Simulation summary

## FeV4TaO12 in No. 65
DFT (PBE) results
remark: not the ground state
total spin moment: 6.97 μB per formula unit

## La2MnReIn10 in No. 139
rMS-RPBEl results
remark: another spin order may be lower
magnetic moment per formula unit: 3.18 μB

## BiMg2Se3F in No. 1
r²SCAN+rVV10 results
net magnetic moment: 0.00 μB per formula unit

## GdIr in Cmcm
r2SCAN meta-GGA results
remark: the magnetic order is undecided
total spin moment: 0.00 μB per formula unit

## YNi4Sn2 in No. 136
r2SCAN meta-GGA results
remark: the magnetic order is undecided
net magnetic moment: 0.89 μB/formula unit

## BaYMn4P4 in No. 123
rMS-RPBEl results
remark: other calculations of this phase find no net moment
net magnetic moment: 7.27 μB per formula unit

## orthorhombic YInO3
r2SCAN meta-GGA results
net magnetic moment: 0.00 μB/formula unit

## Bi(BF4)F2 in No. 129
r2SCAN meta-GGA results
total magnetic moment per formula unit: 0.00 μB

## H4MnNBr3 in No. 173
PBEsol+SOC results
remark: not the ground state
total magnetic moment: 5.00 μB per formula unit

## VTiMo2Te8 in No. 25
DFT-LDA results
magnetic moment: 0.19 μB/formula unit

## Pd4CuGa in C2/m
r2SCAN meta-GGA results
net magnetic moment per formula unit: 0.00 μB

## SiSe2 in Cmce
r²SCAN+rVV10 results
magnetic moment per formula unit: 0.00 μB

## BaYbMnSe3 in No. 63
r²SCAN+rVV10 results
net moment: 0.00 μB/formula unit

## Y2Mn2AlSb in No. 38
r2SCAN meta-GGA results
remark: another spin order may be lower
magnetic moment per formula unit: 7.43 μB

## Ce3VO6 in No. 148
r2SCAN meta-GGA results
net moment per formula unit: 5.0 μB

## La2PtN2 in No. 139
HSE06 hybrid DFT results
net magnetic moment: 0.00 μB per formula unit

## FeCoNi2B2 in No. 42
MS2 results
magnetic moment: 4.05 μB per formula unit

## RbFeF4 in No. 121
r²SCAN+U results
remark: the magnetic order is undecided
net magnetic moment: 5.00 μB per formula unit

## Sb2TeSe2 in R3m
r²SCAN+rVV10 results
magnetic moment: 0.00 μB/formula unit

## BAsO3 in No. 2
r²SCAN+rVV10 results
total magnetic moment: 0.00 μB per formula unit

## Ba2AuBi in No. 225
r²SCAN+rVV10 results
total spin moment: 0.00 μB per formula unit

## Ag3CdAl2 in No. 187
r2SCAN meta-GGA results
magnetic moment: 0.00 μB per formula unit

## Cs3SbS4 in No. 217
r2SCAN meta-GGA results
magnetic moment: 0.00 μB per formula unit

## CdI2-type MgI2
r²SCAN+rVV10 results
total spin moment: 0.00 μB per formula unit

## Ta2RuOs in No. 139
DFT (PBE) results
magnetic moment: 0.00 μB/formula unit

## Mn2HfTiO6 in No. 146
HSE06 hybrid DFT results
magnetic moment: 0.00 μB per formula unit

## MgHgCd2Te4 in No. 121
r²SCAN+rVV10 results
total magnetic moment: 0.00 μB/formula unit

## Li2RuONCl5 in Pmn21
r2SCAN meta-GGA results
magnetic moment per formula unit: 0.00 μB

## Mn2PI in No. 166
DFT (PBE) results
remark: not the ground state
magnetic moment: 5.37 μB/formula unit

## TiOCl in Pmmn
LAK results
remark: in its own antiferromagnetic order
total magnetic moment: 0.00 μB per formula unit

## Sb3AsTe3 in No. 160
r²SCAN+rVV10 results
total spin moment per formula unit: 0.00 μB

## V6O11 in No. 2
r2SCAN meta-GGA results
magnetic moment: 8.00 μB per formula unit